Computed values

optB88-vdW run on NiSn4 (I4/mmm, #139) finished: unit-cell volume (Z = 2) = 245.4 Å³
PET-OMat-S (machine-learned potential) run on Cs5AgO2Te (P4/mmm, #123) finished: unit-cell volume (9 atoms) = 366.9 Å³